{"formula": "monoclinic NiRh2B2", "sg": "C2/c, no. 15", "xc": "r²SCAN", "unscreened plasma energy of the conduction electrons [eV]": 3.76, "unscreened plasma energy (minimum over polarisation directions) [eV]": 3.20, "lowest bulk plasmon energy [eV]": 22.26, "fraction of incident sunlight absorbed by an opaque specimen [%]": 43, "VLT (10 nm film) [%]": 22, "energy width ΔE of the hyperbolic window [eV]": 0.00}
{"formula": "orthorhombic RhSbSe", "sg": "Pca2_1, no. 29", "xc": "r²SCAN", "Vzz(Se) [×10²¹ V/m²]": 9.25, "η of the EFG at Se": 0.20}
{"formula": "trigonal ordered Hf0.5Zr0.5S0.75Se1.25", "sg": "P3m1, no. 156", "xc": "TASK", "calculated minimum direct energy gap [eV]": 1.670}
{"formula": "monoclinic Y2Pt5B", "sg": "Cm, no. 8", "xc": "r²SCAN", "E_form [eV per atom]": -1.03}